| compound | symmetry | theory | remark | result |
|---|---|---|---|---|
| C₃H₆ClN₃O₄ | Cmc2₁, orthorhombic | r²SCAN+rVV10 | - | volume of the unit cell 658.2 Å³; number of formula units Z 4 |
| orthorhombic tridymite (SiO₂) | C222₁, orthorhombic | BKS (force field) | - | volume of the unit cell (Z = 8) 355.5 Å³ |
| NpK₃O₂F₅ | I4₁/amd, tetragonal | r2SCAN meta-GGA | - | unit-cell volume 1520 Å³; number of formula units Z 8 |
| MoRu2Co | Pmm2 | r2SCAN meta-GGA | - | cell volume V 105.1 Å³; number of formula units Z 2; volume per atom 13.13 Å³ |
| PtPdNi2Si4 | Pm | SevenNet-0 (machine-learned potential) | - | unit cell volume 110.4 Å³; number of atoms in the cell 8; volume per atom 13.80 Å³ |
| Sr₂F₅ | C2/m, monoclinic | HSEsol | - | unit cell volume (Z = 4) 465.9 Å³ |
| RuCo | Pmma, orthorhombic | r2SCAN meta-GGA | - | conventional cell volume 48.52 Å³; number of atoms in the cell 4; volume per atom 12.13 Å³ |
| RbBeSb | P63/mmc | r2SCAN meta-GGA | - | unit cell volume (6 atoms) 191.9 Å³; volume per atom 31.99 Å³ |
| K4MnNp3O12 | Im-3m | r²SCAN+U | - | conventional cell volume (40 atoms) 598.8 Å³ |
| Ba2ZnO2Te | P4/mmm | HSE06 hybrid DFT | - | volume of the conventional unit cell 132.7 Å³; number of atoms in the cell 6; volume per atom 22.12 Å³ |
| Cr₅Se₄ | I4/m, tetragonal | DFT (PBEsol) | - | unit cell volume 269.0 Å³; number of atoms in the cell 18; volume per atom 14.95 Å³ |
| AlNi | P6̄m2, hexagonal | EAM (force field) | doubtful: it relaxed to a cell whose proportions differ from the given one's by over 8% | volume of the unit cell (2 atoms) 27.31 Å³ |
| SnIn₆ | R3̄, rhombohedral | DFT (PBEsol) | - | volume of the unit cell (hexagonal axes) 544.3 Å³; number of formula units Z 3 |
| Ga₄Ti₂Zr | I4/mmm, tetragonal | r2SCAN meta-GGA | - | cell volume 231.6 Å³; number of atoms in the cell 14 |
| CoThSi₃ | I4mm, tetragonal | r2SCAN meta-GGA | - | unit cell volume 163.2 Å³; number of formula units Z 2 |
| WFeBa₂O₆ | I4/mmm, tetragonal | r²SCAN+U | - | unit-cell volume (40 atoms) 549.2 Å³; volume per atom 13.73 Å³ |
| ZrHfN | P3m1, trigonal | DFT (PBE) | - | volume of the conventional unit cell 48.21 Å³; number of atoms in the cell 3 |
| SnSi₃ | P6̄m2, hexagonal | r2SCAN meta-GGA | - | unit cell volume (8 atoms) 187.9 Å³; volume per atom 23.48 Å³ |
| Ga₄AuAg₂ | C2/m, monoclinic | PET-OMat-S (machine-learned potential) | - | cell volume V (14 atoms) 266.0 Å³ |
| Pb₃La₅Br | P6₃/mcm, hexagonal | r2SCAN meta-GGA | - | unit cell volume (18 atoms) 586.0 Å³ |
| BiSbSe₂Te | C2/m, monoclinic | SevenNet-0+D3(BJ) (machine-learned potential) | - | cell volume V (20 atoms) 578.7 Å³; volume per atom 28.94 Å³ |
| Pt2CoNiCu2Al4 | Cm | r2SCAN meta-GGA | - | conventional cell volume (Z = 2) 286.1 Å³; volume per atom 14.30 Å³ |
| Ga₄InBAs₆ | P3m1, trigonal | DFT (PBEsol) | - | cell volume V (12 atoms) 264.1 Å³ |
| Ca₂GeO₄ | P2₁/c, monoclinic | MACE-MPA-0 (machine-learned potential) | - | cell volume (Z = 4) 417.9 Å³ |